{"compound": "InHf4MgN2", "space_group": "P-6m2", "method": "rVV10", "unit cell volume [Å³]": 138.9, "number of formula units Z": 1}
{"compound": "magnesium carbodiimide", "space_group": "P6_3/mmc", "method": "r²SCAN", "unit cell volume (Z = 2) [Å³]": 86.39}
{"compound": "FeCu", "space_group": "P-6m2", "method": "GGA-PBEsol", "unit cell volume (2 atoms) [Å³]": 22.41}
{"compound": "Cu2TlKBr3Cl", "space_group": "P1", "method": "HSE06", "unit cell volume (8 atoms) [Å³]": 258.4, "volume per atom [Å³]": 32.30}
{"compound": "CdNaCsO2", "space_group": "C2/m", "method": "LDA", "unit cell volume [Å³]": 359.1, "number of formula units Z": 4}
{"compound": "BaLi2Ge2", "space_group": "I4/mmm", "method": "r²SCAN", "unit cell volume [Å³]": 232.3, "number of formula units Z": 2}
{"compound": "tin(IV) oxide", "space_group": "I4/m", "method": "GGA-PBE", "unit cell volume [Å³]": 378.0, "number of formula units Z": 8}
{"compound": "potassium trihydrogen selenite", "space_group": "Pbcn", "method": "HSEsol", "unit cell volume (Z = 4) [Å³]": 630.7}
{"compound": "Hf7CaO15", "space_group": "P1", "method": "r²SCAN", "unit cell volume [Å³]": 536.8, "number of atoms in the cell": 46, "volume per atom [Å³]": 11.67}
{"compound": "BaZn2SiSn", "space_group": "I4mm", "method": "GGA-PBEsol", "unit cell volume [Å³]": 222.8, "number of formula units Z": 2, "volume per atom [Å³]": 22.28}
{"compound": "TiW2TaC4", "space_group": "P2/m", "method": "GGA-PBEsol", "unit cell volume (8 atoms) [Å³]": 82.44, "volume per atom [Å³]": 10.31}
{"compound": "Nb2Hf2C2PN", "space_group": "I4/mmm", "method": "PET-OMat-S (machine-learned potential)", "unit cell volume [Å³]": 211.0, "number of atoms in the cell": 16}